First-principles data

- ordered Sc0.5Ga0.5N [No. 166]: PET-MAD-S 1.6 (machine-learned potential) unit cell volume (hexagonal axes, 24 atoms) 247.3 Å³
- Eu2ZnGe2OS6 [No. 113]: PBE+D3 unit cell volume 527.0 Å³, number of formula units Z 2
- YCuGe [P63mc]: BEEF-vdW unit cell volume 116.0 Å³, number of atoms in the cell 6, volume per atom 19.34 Å³
- ordered HgS0.75Se0.25 [No. 139]: r²SCAN+SOC unit cell volume (16 atoms) 344.2 Å³